First-principles data

Calculations on cubic MgTiRuIr (space group F-43m, cubic) with PBEsol+DMFT yield a Sommerfeld constant of 7.164 mJ/(mol K²).
Calculations on VTiCN (space group R3m) (at 7.5 GPa) with PBEsol+DMFT yield a Sommerfeld constant of 4.672 mJ/(mol K²).
With PBEsol+DMFT, we obtain for RuAu4Cu3 (space group Pmmm) a Sommerfeld constant of 10.016 mJ/(mol K²).
Calculations on cubic ZrPdAuIn (space group F-43m, cubic) (+1% (111) biaxial strain) with PBEsol+DMFT yield a Sommerfeld constant of 3.588 mJ/(mol K²).
With PBEsol+DMFT, we obtain for cubic RuBi2 (space group Fm-3m, cubic) a Sommerfeld constant of 6.573 mJ/(mol K²).
Calculations on tetragonal CrFe2Ru (space group I-4m2, tetragonal) with PBEsol+DMFT yield a Sommerfeld constant of 26.904 mJ/(mol K²).
Calculations on VFe2C (space group Pna21) (-1.5% uniaxial strain along [100]) with PBEsol+DMFT yield a Sommerfeld constant of 15.668 mJ/(mol K²).
Calculations on Fe3PtAl4 (space group P4/mmm) with PBEsol+DMFT yield a Sommerfeld constant of 30.816 mJ/(mol K²).
With PBEsol+DMFT, we obtain for monoclinic Co8Ni2Pt (space group C2/m, monoclinic) a Sommerfeld constant of 204.1 mJ/(mol K²).
Calculations on orthorhombic Ir2Co3PtAl2 (space group Pmmm, orthorhombic) (-1% (001) biaxial strain) with PBEsol+DMFT yield a Sommerfeld constant of 53.264 mJ/(mol K²).
Calculations on the (110) face of cubic TiTaWAl (space group F-43m, cubic) (film thickness 4.5 Å) with PBEsol+DMFT yield a Sommerfeld constant of 13.452 mJ/(mol K²).
With PBEsol+DMFT, we obtain for α-titanium (Ti) (space group P6_3/mmc, hexagonal) (shear strain of +6.75% between the [0001] and [11-20] directions) a Sommerfeld constant of 3.075 mJ/(mol K²). In experiments on unstrained Ti (α, A3, P63/mmc), the Sommerfeld coefficient is 3.3 mJ/(mol K²).
With PBEsol+DMFT, we obtain for orthorhombic Ti2PtSiGe (space group Pmc2_1, orthorhombic) a Sommerfeld constant of 11.305 mJ/(mol K²).
With PBEsol+DMFT, we obtain for Fe2InN (space group P63/mmc) a Sommerfeld constant of 17.136 mJ/(mol K²).
Calculations on rhombohedral Hf2MnCo3 (space group R-3m, rhombohedral) ((0001)-plane biaxial strain: -1.5%, cell clamped out of plane) with PBEsol+DMFT yield a Sommerfeld constant of 44.616 mJ/(mol K²).
With PBEsol+DMFT, we obtain for orthorhombic Fe6Ga3AlV2 (space group Immm, orthorhombic) a Sommerfeld constant of 47.23 mJ/(mol K²).
With PBEsol+DMFT, we obtain for tetragonal CaRhCoP2 (space group I-4m2, tetragonal) (pressurized to 16 GPa) a Sommerfeld constant of 8.870 mJ/(mol K²).
Calculations on monoclinic La2Ni2Sn (space group P2/m, monoclinic) with PBEsol+DMFT yield a Sommerfeld constant of 10.265 mJ/(mol K²).
With PBEsol+DMFT, we obtain for monoclinic Cr2TaZrC4 (space group P2/m, monoclinic) (with the lattice vectors of Cr2TaNbC4) a Sommerfeld constant of 37.888 mJ/(mol K²).
Calculations on rhombohedral Mg3TiRh4 (space group R-3m, rhombohedral) with PBEsol+DMFT yield a Sommerfeld constant of 8.984 mJ/(mol K²).
With PBEsol+DMFT, we obtain for orthorhombic RuNiGaAl (space group Pmmm, orthorhombic) a Sommerfeld constant of 3.412 mJ/(mol K²).
Calculations on hexagonal HfCoP (space group P-62m, hexagonal) with PBEsol+DMFT yield a Sommerfeld constant of 4.737 mJ/(mol K²).
Calculations on monoclinic Pd8TeSe (space group C2, monoclinic) (+2% (001) biaxial strain) with PBEsol+DMFT yield a Sommerfeld constant of 16.82 mJ/(mol K²).
Calculations on delta′-niobium mononitride (NbN) (space group P6_3/mmc, hexagonal) with PBEsol+DMFT yield a Sommerfeld constant of 1.052 mJ/(mol K²). Experimentally, NbN (phase not stated) has a Sommerfeld coefficient of 2.6 mJ/(mol K²) (low-temperature specific heat).